Zr8C3Sb2N3 (P-3m1); r2SCAN; principal EFG component V_zz at the Sb site: -19.1 ×10²¹ V/m²; Sb quadrupolar asymmetry parameter η_Q: 0.00; magnitude of C_Q(Sb): 250 MHz; highest Sb NQR frequency: 75.1 MHz
CsLiThS3 (Cmcm); r2SCAN+rVV10; m_e* along c: 0.65 m0; electron effective mass along [100]: 0.75 m0; b-axis electron effective mass: 9.3 m0
Mn2Ru (P63/mmc); r2SCAN; nearest-neighbour spacing d(Mn–Mn): 2.29 Å; nearest-neighbour bond length d(Mn–Ru): 2.77 Å
EuGe2-type BaSi2, electron carriers; r2SCAN + SOC (remark: The undoped crystal's own electrons and holes change the coefficient by 10 μV/K or more up to 10²¹ per cm³ at 300 K, up to 10²¹ at 600 K and up to 10²¹ at 900 K, and the second set's often at heavier doping and lower temperature too. Those values hang on the overlap, and on giving electrons and holes the same relaxation time. r2SCAN can close a real gap. HSE06 gives these bands no gap); maximum power factor divided by relaxation time at 300 K: 0.29 ×10¹⁰ W/(m K² s); maximum power factor divided by relaxation time at 600 K: 1.4 ×10¹⁰ W/(m K² s); maximum power factor divided by relaxation time at 900 K: 3.8 ×10¹⁰ W/(m K² s)
Ca2CdP2 (Cmc21); r2SCAN + SOC; intrinsic conductivity per unit relaxation time (σ/τ) at T = 900 K: 0.00029 ×10¹⁸ per Ω m s
BaAl(BO3)F2 (P-62c), vanadium incorporated on the aluminum sublattice; DD-RSH-CAM; transition level ε(-1/-2) measured from the VBM: 10.57 eV
intermetallic Ir2AgZn3 (Cmmm); r2SCAN; DOS(E_F): 0.18 per eV per atom
LaAuGa2 (R-3m), +3% biaxial strain in the (0001) plane; PET-MAD-S 1.6 (machine-learned potential); lowest optical phonon frequency at Γ (imaginary shown as negative): 70.26 1/cm
PbIBr (P3m1); HSE06; calculated band gap E_g: 3.17 eV
lanthanum nickel gallium silicide (La2Ni4GaSi3) (P-4m2); r2SCAN; bulk modulus: 126 GPa
HfTiV4Mo2O20 (P1); r2SCAN; modulus of elasticity in shear: 35 GPa; tensile modulus: 80 GPa
neptunium plutonium oxide (Np6PuO12) (R-3); r2SCAN; Pu local moment: 4.10 μ_B